compound & symmetry & case & method & cleavage energy E$_{cl}$ [J m-2] \\
\hline
tin monoxide & Pmn2$_1$ & two-dimensional structure, 4L & rev-vdW-DF2 & 0.31 \\
InYSSe$_2$ & R3m & two-dimensional structure, 3L & PET-OMat-S+D3(BJ) (machine-learned potential) & 0.37 \\
ordered Mg$_{0.5}$Cd$_{0.5}$Cl$_2$ & C2/m & two-dimensional structure, 2L & MACE-MPA-0+D3(BJ) (machine-learned potential) & 0.22 \\
graphite (carbon) & P6$_3$/mmc & two-dimensional structure, 3L & r2SCAN+rVV10 & 0.41 \\
lithium hydroxide & P4/nmm & two-dimensional structure, 2L & MACE-MPA-0+D3(BJ) (machine-learned potential) & 0.30 \\
O1-nickel dioxide & - & two-dimensional structure, 1 layer thick & PBE+D3(BJ) & 0.32 \\
ordered Mg$_{0.5}$Zn$_{0.5}$Cl$_2$ & C2/m & two-dimensional structure, 1 layer thick & PBE+D3(BJ) & 0.20 \\
ordered NiCl$_{1.5}$Br$_{0.5}$ & C2/m & two-dimensional structure, 2L & rev-vdW-DF2 & 0.23 \\
TiHfAs$_2$Br$_2$ & Pm & two-dimensional structure, 1 layer thick & PBE+D3(BJ) & 0.42 \\
scandium chloride & R-3 & two-dimensional structure, 1 layer thick & LDA & 0.16 \\
brucite MgH$_2$O$_2$ & - & two-dimensional structure, 1 layer thick & LDA & 0.70 \\
ReTaS$_4$ & Pm & two-dimensional structure, 2L & PET-OMat-S+D3(BJ) (machine-learned potential) & 0.55 \\
WSSe & P-3m1 & two-dimensional structure, 2L & PBE+D3(BJ) & 0.59 \\
NbTaPdS$_6$ & Cm & two-dimensional structure, 2L & PBE+D3(BJ) & 0.54 \\
SnGeS$_2$Se$_2$ & P2/m & two-dimensional structure, 1 layer thick & PBE+D3(BJ) & 0.37 \\
WNbS$_4$ & Pm & two-dimensional structure, 2L & rev-vdW-DF2 & 0.56 \\